DFT results

DFT-r2SCAN gives Pd3InO6 in Cmmm a width of hyperbolic range of 0.05 eV and a mean interband ε2 from 800 to 2500 nm of 4.1.
DFT-r2SCAN gives trigonal HfZrCTe in P3̄m1, no. 164 a width of hyperbolic range of 0.00 eV and a mean interband ε2 from 800 to 2500 nm of 30.
DFT-r2SCAN gives orthorhombic Mg₅HfIr₆ in Cmmm, no. 65 a width of hyperbolic range of 0.00 eV and a mean interband ε2 from 800 to 2500 nm of 14.
DFT-r2SCAN predicts that orthorhombic Y₂Rh₂Si₃ in Cmcm, no. 63 has a width of hyperbolic range of 0.00 eV and a mean interband ε2 from 800 to 2500 nm of 32.
DFT-r2SCAN gives monoclinic Ba₂Mg₂Ga in C2/c, no. 15 a width of hyperbolic range of 0.00 eV and a mean interband ε2 from 800 to 2500 nm of 32.
DFT-r2SCAN predicts that hexagonal MnRhGa in P6₃/mmc, no. 194 has a width of hyperbolic range of 0.00 eV and a mean interband ε2 from 800 to 2500 nm of 34.
DFT-r2SCAN predicts that MnNi5Zn4 in P4/mmm has a width of hyperbolic range of 0.00 eV and a mean interband ε2 from 800 to 2500 nm of 26.
DFT-r2SCAN predicts that orthorhombic Ca₂Zn₃Sn in Fmmm, no. 69 has a width of hyperbolic range of 0.00 eV and a mean interband ε2 from 800 to 2500 nm of 36.